With r2SCAN+rVV10, we obtain for melt-quenched amorphous zirconium aluminum scandium oxide (Zr0.54Al0.23Sc0.23O1.77) (remark: a learned potential made the glass) an electronic contribution to the dielectric constant of 4.31 and a static permittivity εs of 19.9. With r2SCAN+rVV10, we obtain for amorphous Hf88Al12 oxynitride with 50% N (remark: a learned potential made the glass) an electronic contribution to the dielectric constant of 5.83 and a static permittivity εs of 23.8. Calculations on amorphous Sn68Zn23Hf9 oxide with r2SCAN+rVV10 (remark: a learned potential made the glass) yield an electronic contribution to the dielectric constant of 4.22 and a static permittivity εs of 14.3. With r2SCAN+rVV10, we obtain for melt-quenched amorphous S-Te-Ge (14 at.% Te and 5 at.% Ge, balance S) (remark: a learned potential made the glass) an electronic contribution to the dielectric constant of 6.49 and a static permittivity εs of 10.1. With r2SCAN+rVV10, we obtain for melt-quenched amorphous Ti-Nb-Pb-O (cation ratio Ti:Nb:Pb = 80:12:8) (remark: a learned potential made the glass) an electronic contribution to the dielectric constant of 5.45 and a static permittivity εs of 32.1. With r2SCAN+rVV10, we obtain for melt-quenched amorphous Al-Hf-O (cation ratio Al:Hf = 78:22) (remark: a learned potential made the glass) an electronic contribution to the dielectric constant of 3.19 and a static permittivity εs of 11.1.